Calculations on nitronium nitrate (N2O5) with r2SCAN+rVV10 yield a net magnetic moment of 0.00 μB/formula unit. With DFT-r2SCAN, we obtain for HoFe2Al (R-3m) (remark: 4f moments left out) a M_tot of 0.00 μB per formula unit. With DFT-r2SCAN, we obtain for Nb7WMn4Ge2 (Pmm2) a net moment per formula unit of 0.00 μB. Calculations on RbLiWO4 (Cc) with DFT-r2SCAN yield a magnetic moment of 0.00 μB/formula unit. With DFT-PBEsol, we obtain for ZrFe4Si2 (P42/mnm) a magnetic moment of 0.00 μB/formula unit. With DFT-r2SCAN, we obtain for LaNi10Si2 (P4/nmm) a total magnetic moment of 0.00 μB per formula unit. With r2SCAN+U, we obtain for Cs3K3CoF8 (C2/m) a net moment of 3.0 μB/formula unit. Calculations on Bi3AsTe6 (R3m) with HSE06+D3 yield a magnetic moment of 0.00 μB/formula unit.